Calculated properties

Li3MnO4 in No. 62
functional: r2SCAN+U
crystal density: 2.75 g/cm^3
decomposition energy (negative if stable): 67 meV atom⁻¹

LaZr2CoIr in No. 63
functional: DFT (r2SCAN)
crystal density: 8.865 g/cm^3
nearest-neighbor distance averaged over all atoms: 2.691 Å
lattice parameter a: 6.400 Å
cell length b: 10.49 Å
unit cell dimension c: 6.392 Å
average of the 4 shortest interatomic distances from the Zr site: 2.660 Å

hexagonal La2O3
functional: DFT (r2SCAN)
crystal density: 6.58 g/cm^3
decomposition energy (negative if stable): -446 meV atom⁻¹
E_coh per atom: 6.96 eV per atom
experimental value: density = 6.51 g/cm³ (approximate), cohesive energy = 7.04 eV per atom

SrCdZn2Si2 in No. 164
functional: DFT (PBEsol)
crystal density: 5.417 g/cm^3
nearest-neighbor distance averaged over all atoms: 2.647 Å
lattice parameter a: 4.229 Å
unit cell dimension c: 7.658 Å
average of the 12 shortest interatomic distances from the Cd site: 2.960 Å

NaAlSiTeSe3 in P1
functional: r2SCAN+rVV10
crystal density: 3.76 g/cm^3
decomposition energy (negative if stable): 16 meV atom⁻¹
E_coh per atom: 3.71 eV per atom

a-Hf31.4Al2.4O66.3
functional: r2SCAN+rVV10
remark: a learned potential made the glass
mass per unit volume: 9.236 g/cm^3
tensile modulus: 156.712 GPa
mean coordination of the cations: 6.396
average distance between bonded atoms: 2.098 Å
E_form: -3.699 eV per atom

YPdGe3 in No. 65
functional: DFT (r2SCAN)
crystal density: 7.01 g/cm^3

a-Al–Si–O–N (38.9 at.% Al, 4.8 at.% Si, 32.6 at.% O and 23.6 at.% N)
functional: r2SCAN+rVV10
remark: a learned potential made the glass
volumetric mass density: 3.09 g/cm^3

Ti2AlC MAX phase
functional: DFT (r2SCAN)
crystal density: 4.04 g/cm^3
decomposition energy (negative if stable): -13 meV atom⁻¹
E_coh per atom: 5.94 eV per atom
electronic density of states at the Fermi level N(E_F): 0.31 per eV per atom
experimental value: density = 4.1 g/cm³ (211 MAX phase)

Co3PtC in No. 221
functional: DFT (r2SCAN)
crystal density: 11.57 g/cm^3
decomposition energy (negative if stable): 237 meV atom⁻¹
E_coh per atom: 5.35 eV per atom
electronic density of states at the Fermi level N(E_F): 0.51 per eV per atom

SrPt2GaGe in No. 129
functional: DFT (r2SCAN)
remark: elastically unstable
crystal density: 10.4 g/cm^3

CaPd2Cu3 in No. 191
functional: DFT (r2SCAN)
crystal density: 7.72 g/cm^3
decomposition energy (negative if stable): 9 meV atom⁻¹
E_coh per atom: 4.01 eV per atom
electronic density of states at the Fermi level N(E_F): 0.30 per eV per atom

NiAu5 in No. 65
functional: DFT (r2SCAN)
crystal density: 17.6 g/cm^3

BaAg2MnO6 in P21
functional: DFT (r2SCAN)
crystal density: 5.58 g/cm^3
decomposition energy (negative if stable): 35 meV atom⁻¹
E_coh per atom: 4.16 eV per atom
electronic density of states at the Fermi level N(E_F): 0.22 per eV per atom

Ta8SbSe in No. 75
functional: DFT (r2SCAN)
crystal density: 14.59 g/cm^3
decomposition energy (negative if stable): 92 meV atom⁻¹
E_coh per atom: 7.03 eV per atom
electronic density of states at the Fermi level N(E_F): 0.71 per eV per atom

NiRhO4 in No. 65
functional: r2SCAN+U
crystal density: 6.32 g/cm^3